Calculated properties

1. Mg4IrPtGe2 (P-6m2): r²SCAN volume 17.4 Å3/atom